First-principles data

Within r2SCAN+rVV10, Ru2Ag3As5 in Cmc2_1, no. 36 is found to have a conventional cell volume (40 atoms) of 703.6 Å³.

K2WO4 in C2/m, no. 12 was studied in SCAN, where its conventional cell volume equals 502.6 Å³ and its number of atoms in the cell equals 28.